| Formula | Symmetry | Theory | L* (CIELAB colour) | a* (CIELAB colour) | b* value | Metric chroma C*_ab |
|---|---|---|---|---|---|---|
| La2CoAu | R-3m | r2SCAN | 84 | -3 | 2 | 4 |
| Nb2Pd2Pt | Immm | r2SCAN | 78 | 2 | 1 | 2 |
| NiAs-type IrSn | P63/mmc | r2SCAN | 79 | 2 | 4 | 5 |
| ZrTaGaC | P-6m2 | r2SCAN | 75 | 1 | 0.00 | 1 |